Q: What does DFT (PBE) give for CoPtNi [P3m1, trigonal]?
A: The net moment is 0.9 μB/atom.